TlAgScCl5 (C2/c) by r2SCAN+rVV10 => unit cell volume 833.9 Å³, number of formula units Z 4
Mg2VO3 (I4/mmm) by DFT-HSE06 => unit-cell volume (12 atoms) 114.5 Å³
LiTl<sub>3</sub>Br<sub>4</sub> (Pmn2<sub>1</sub>, #31) by r2SCAN+rVV10 => cell volume V 566.4 Å³, number of formula units Z 2, volume per atom 35.40 Å³
Li<sub>5</sub>Si (P-62m, #189) by DFT-r2SCAN => cell volume 95.06 Å³, number of atoms in the cell 6, volume per atom 15.84 Å³
B2 CoFe (Pm-3m, #221) by r2SCAN+rVV10 => cell volume V (Z = 1) 22.62 Å³, volume per atom 11.31 Å³
stannous bromide (P-3m1, #164) by r2SCAN+rVV10 => unit cell volume 101.3 Å³, number of atoms in the cell 3
BaCaMg<sub>2</sub> (C2/m, #12) by DFT-HSE06 => unit cell volume (8 atoms) 294.2 Å³, volume per atom 36.77 Å³
SnSi<sub>2</sub> (P6/mmm, #191) by GFN1-xTB (tight binding) (remark: doubtful: it relaxed to a cell whose proportions differ from the given one's by over 8%) => volume of the unit cell (Z = 1) 51.29 Å³